Fe₅GaV₄ (space group P4/mmm) by PBEsol+DMFT -> Sommerfeld parameter γ 95.96 mJ/(mol K²)
Fe₂Mn (space group C2/m), uniaxial strain ε = +1.5% along [010] by PBEsol+DMFT -> Sommerfeld parameter γ 26.229 mJ/(mol K²)
Ni₇Zn₃ (space group C2/m) by PBEsol+DMFT -> Sommerfeld parameter γ 57.96 mJ/(mol K²)
NiSc₃Zn₂ (space group Cmmm) by PBEsol+DMFT -> Sommerfeld parameter γ 10.668 mJ/(mol K²)
Ge₂PdZr (space group P4/nmm), at the lattice parameters of ZrAuGe₂ by PBEsol+DMFT -> Sommerfeld parameter γ 5.456 mJ/(mol K²)
Ni, biaxially strained by +1.5% in the (110) plane by PBEsol+DMFT -> Sommerfeld parameter γ 23.10 mJ/(mol K²) [experiment: unstrained Ni (Fm-3m): Sommerfeld coefficient 7.1 mJ/(mol K²) (critically evaluated literature value)]
Lu2IrNi3 (space group R-3m) by PBEsol+DMFT -> Sommerfeld parameter γ 17.700 mJ/(mol K²)
IrNb, thin (101)-oriented layer, t ≈ 9 Å, outermost Nb atoms replaced with V by PBEsol+DMFT -> Sommerfeld parameter γ 9.436 mJ/(mol K²)